Calculated properties

crystal; symmetry; theory; result
epsilon-Ti2N; -; PET-OMAD-S (machine-learned potential); "volume of the conventional unit cell 72.11 Å³; number of formula units Z 2"
Mo; Im-3m; PBEsol; "volume of the conventional unit cell 30.57 Å³; number of atoms in the cell 2; volume per atom 15.29 Å³"
Ag8Sn; I4/mmm; r2SCAN; "volume of the conventional unit cell 323.1 Å³; number of atoms in the cell 18"
Mg2HgSnSe4; Pmm2; MACE-MPA-0 (machine-learned potential); "volume of the conventional unit cell 190.5 Å³; number of atoms in the cell 8"
PtCu2Ir2; C2/m; HSE03; "volume of the conventional unit cell 136.0 Å³; number of atoms in the cell 10"
MgTe; Fm-3m; PET-MAD-S 1.6 (machine-learned potential); "volume of the conventional unit cell 211.0 Å³; number of atoms in the cell 8"
Sr2LiNaF6; Fm-3m; PBE; volume of the conventional unit cell (40 atoms) 517.6 Å³
K2MoCl6; Fm-3m; SevenNet-l3i5 (machine-learned potential); volume of the conventional unit cell (36 atoms) 1015 Å³
TiZrO4; Pc; PBEsol; "volume of the conventional unit cell 129.7 Å³; number of atoms in the cell 12"
Au3Nb; Pmmn; PBEsol; "volume of the conventional unit cell 135.7 Å³; number of atoms in the cell 8; volume per atom 16.96 Å³"
AlAgPt2Mo12; P2/m; SCAN; "volume of the conventional unit cell 245.2 Å³; number of formula units Z 1; volume per atom 15.33 Å³"
BaLaSmCuO5; Cmmm; r²SCAN+rVV10; volume of the conventional unit cell (Z = 4) 522.4 Å³